DFT results

compound	symmetry	system	theory	remark	surface energy [J/m2]
BiF6La (111)	No. 38	-	r²SCAN+rVV10	-	0.72
O8Ru3Sr2 (100)	No. 12	outermost layer Sr, subsurface 4 O	r²SCAN	The ionisation energy lies outside the usual range, so it may be wrong	0.91
BGa4N5 (100)	No. 115	-	r²SCAN	-	1.66
ordered Mg0.5Cd0.5O (103)	No. 122	-	r²SCAN	-	1.43
Ca3Cr3O16P4 (100)	No. 2	outermost layer Ca, subsurface O	r²SCAN+U	-	0.80
CuNa3O12Ta4 (112)	No. 137	-	r²SCAN	perhaps lowered by a distortion	1.39
PbYb (101)	No. 123	13.8 Å thick film	GGA-PBEsol	-	0.67
F7Mn2Mo (21-1)	No. 4	-	r²SCAN+U	may be polar	0.58
MoO4Zr (111)	No. 141	-	r²SCAN+U+rVV10	-	1.56
Ca2GeN4Si (110)	No. 121	-	r²SCAN	may be polar	1.25
H9Ni2Sr3 (10-11)	No. 164	-	r²SCAN	-	0.61
Cr3CAs	Cmcm	(130) surface	r²SCAN	-	1.13